Formula & Symmetry & Method & Result \\
\hline
Ho3Au3Sb4 & I-43d, No. 220 & r2SCAN & unit-cell volume (40 atoms) 958.4 Å³ \\
ScCu2InS4 & I-4 & MACE-MPA-0 (machine-learned potential) & volume of the unit cell (Z = 2) 346.5 Å³ \\
NaV2Mo2O8(AsO4) & P-1, No. 2 & r²SCAN+rVV10 & volume of the conventional unit cell 524.9 Å³; number of atoms in the cell 36 \\
Sn2GeSi & P-4m2 & r2SCAN & volume of the unit cell 111.7 Å³; number of formula units Z 1; volume per atom 27.93 Å³ \\
Hf2Zr2SiC2 & Cmcm & r2SCAN & unit cell volume 442.4 Å³; number of formula units Z 4 \\
Rb2VCl4F & P4/mmm, No. 123 & r²SCAN+U+rVV10 & conventional cell volume 218.7 Å³; number of atoms in the cell 8 \\
WGa9 & P4/mmm & r2SCAN & volume of the unit cell (10 atoms) 199.7 Å³ \\
Ga5SbAs4 & I-4, No. 82 & HSE06 & cell volume 481.0 Å³; number of atoms in the cell 20 \\
YMg2Cu9 & P6_3/mmc, No. 194 & r2SCAN & cell volume 342.0 Å³; number of formula units Z 2 \\
Sr2FeVO6 & P4/mmm, No. 123 & SevenNet-0 (machine-learned potential) & conventional cell volume (Z = 1) 120.9 Å³ \\
FeCo3Ga4 & P4/mmm & r2SCAN & unit-cell volume 95.60 Å³; number of formula units Z 1 \\
RbMgCl3 & P6_3/mmc, No. 194 & r²SCAN+rVV10 & unit cell volume 504.6 Å³; number of formula units Z 4; volume per atom 25.23 Å³ \\
CuSb4 & Ccce, No. 68 & MACE-MPA-0 (machine-learned potential) & unit cell volume 510.6 Å³; number of formula units Z 4; volume per atom 25.53 Å³ \\
Na2CeYO4 & P2/m, No. 10 & r²SCAN+U & cell volume V (Z = 1) 117.4 Å³ \\
In3AlAs4 & Pmm2, No. 25 & SevenNet-l3i5 (machine-learned potential) & volume of the unit cell (8 atoms) 224.5 Å³; volume per atom 28.07 Å³ \\
MgB2O4 & C222, No. 21 & r2SCAN & unit cell volume 107.8 Å³; number of atoms in the cell 14; volume per atom 7.700 Å³ \\
Ga4TiO8 & C2/m, No. 12 & HSE06 & unit cell volume (Z = 2) 289.9 Å³; volume per atom 11.15 Å³ \\
Nb8V & I4/mmm, No. 139 & GFN1-xTB (tight binding) & cell volume V 319.9 Å³; number of atoms in the cell 18 \\
CoNi2Si6 & Immm, No. 71 & r²SCAN+rVV10 & cell volume V (Z = 2) 227.5 Å³; volume per atom 12.64 Å³ \\
La5Pb3C & P6_3/mcm, No. 193 & r2SCAN & conventional cell volume 560.9 Å³; number of atoms in the cell 18; volume per atom 31.16 Å³ \\
ZrGe5N8 & R-3m, No. 166 & LDA & volume of the conventional unit cell (hexagonal axes) 434.4 Å³; number of atoms in the cell 42 \\
Ag3SnTe4 & Pmn2_1, No. 31 & r2SCAN & unit-cell volume (16 atoms) 522.5 Å³ \\
Mg4SnSiO8 & I-4, No. 82 & MACE-MPA-0 (machine-learned potential) & cell volume V 361.8 Å³; number of atoms in the cell 28 \\
AlH3 & Pnnm, No. 58 & SevenNet-0 (machine-learned potential) & cell volume V (Z = 6) 235.2 Å³; volume per atom 9.800 Å³ \\